Hg2Zn2STe3 [Cm], (010) surface, 8.7 Å film
functional: PBEsol
theoretical smallest direct gap: 1.168 eV

Sr4MgIn2 [R-3m, rhombohedral]
functional: r2SCAN
states at the Fermi level: 0.81 per eV per atom

Au(111)–single-layer SnS2 interface
functional: r²SCAN+rVV10
unrelaxed work of separation: 0.582 J/m²
spacing: 2.572 Å
work function of the contact: 5.266 eV
change of vacuum level on adding the sheet: -0.138 eV

NiSi2 [Fm-3m], -1% biaxial strain in the (001) plane
functional: r2SCAN
lowest optical phonon at the zone centre (negative if imaginary): 321.4 cm⁻¹
resistivity from phonons at 300 K (in the basal plane): 11.79 μΩ cm
resistivity from phonons at 300 K (along c): 10.78 μΩ cm
electron-phonon coupling constant λ: 0.269
electrons' mean free path at 300 K: 14.15 nm
measured: unstrained NiSi2 (Fm-3m): resistivity = 50 μΩ cm (approximate value, silicide formed at 750 C)

Fe3V2Sb(PO4)6 [R3, rhombohedral]
functional: r²SCAN+U shifted to the HSE06 gap
theoretical onset above band gap: 0.02 eV
onset of direct absorption at 10 per μm: 1.94 eV
direct absorption at 589 nm: 4.8 per μm
efficiency of an ideal solar cell 0.5 μm thick by direct absorption: 20.2 %

Nb6Mo5Ga [Immm, orthorhombic]
functional: r2SCAN
nearest neighbours (Nb–Mo): 2.75 Å
nearest neighbours (Nb–Ga): 2.81 Å

La2NiCoO6 [R-3, rhombohedral]
functional: r²SCAN+U
magnetisation: 0.31 T

Zn5SeS4 [P3m1, trigonal]
functional: r2SCAN
energy above hull: 11 meV/atom
cohesive energy: 3.12 eV/atom
density: 4.39 g/cm³

Rb6OTe2 [P-3m1, trigonal]
functional: r²SCAN+rVV10
nearest neighbours (Rb–O): 2.71 Å
nearest neighbours (Rb–Te): 3.72 Å

C7H6NNaO3S2 [P2_12_12_1, orthorhombic]
functional: r²SCAN+rVV10
layer thickness between outermost nuclei: 13.70 Å
layer spacing in the crystal: 13.06 Å
shortest contact between layers: 2.30 Å

Bi2Se2Te [R3m, rhombohedral]
functional: r²SCAN+D4
electron effective mass: 0.16 m_e

Mg3Y3IrSi2 [P-62m]
functional: PBEsol
lowest optical phonon at the zone centre (negative if imaginary): 96.40 cm⁻¹
resistivity from phonons at 300 K (in the basal plane): 33.24 μΩ cm
resistivity from phonons at 300 K (along c): 48.97 μΩ cm
electron-phonon coupling constant λ: 0.265
electrons' mean free path at 300 K: 6.959 nm

Ti3Ni13 [P-6m2, hexagonal]
functional: r2SCAN
volume: 11.2 Å³/atom

LiI [P-3m1], -1% uniaxial strain along [1-100]
functional: r²SCAN+D3(BJ)
lowest optical phonon at the zone centre (negative if imaginary): 47.12 cm⁻¹

Be3Zn3S5Se [P3m1]
functional: B1WC
theoretical band gap: 3.05 eV

ZrP2Se6 [R3, rhombohedral], 300 K
functional: r²SCAN+rVV10
frequency below which heat is carried (50%): 31 cm-1
frequency below which heat is carried (90%): 82 cm-1

Ti3Ru2In3 [P-62m, hexagonal]
functional: PBEsol
resistivity at 300 K: 72.2 μΩ cm

SrPd5P3 [Cmcm, orthorhombic]
functional: r2SCAN
colour CIELAB (L*): 77
colour CIELAB (a*): 0.00
colour CIELAB (b*): 6
colour CIELAB (C*): 6

Sr2CuNpO6 [C2/m]
functional: r²SCAN shifted to the HSE06 gap
refractive index at 589 nm (perpendicular to the bc plane): 2.14
refractive index at 589 nm (along b): 2.26
refractive index at 589 nm (along c): 2.31

Li2SrSiTe4 [I-42m]
functional: r2SCAN
volume: 30.3 Å³/atom

Cu3GeBr2F6 [C2/m, monoclinic]
functional: r2SCAN
site moments (Br): 0.05 μB

MnIBr4 [C2/c, monoclinic]
functional: r²SCAN+U+rVV10
field gradient Vzz (Mn): 0.90 ×10²¹ V/m²
field gradient's asymmetry (Mn): 0.83
quadrupole coupling size (Mn): 7.14 MHz
highest NQR line (Mn): 1.94 MHz
field gradient Vzz (I): 144 ×10²¹ V/m²
field gradient's asymmetry (I): 0.05

YPt4CuGa2 [R-3m, rhombohedral]
functional: r2SCAN
interband ε2 (3 eV): 11
interband ε2 (5 eV): 6.5

NaTmW2O8 [P2/c]
functional: r2SCAN
density: 7.82 g/cm³
energy above competing phases: -23 meV/atom